First-principles data

SnTiO<sub>4</sub> (space group Cm, #8), Ti<sub>i</sub> center by r2SCAN with HSE06 band edges (remark: further charges may be stable) => full width at half maximum of the emission band at 300 K for hole capture at charge +3 0.65 eV
MgSeO<sub>4</sub> (space group Cmcm, #63), Cl<sub>O</sub> center, 8f lattice site located at 0, 0.24, 0.04 by r2SCAN with HSE06 band edges => full width at half maximum of the emission band at 300 K for hole capture at charge 0 0.77 eV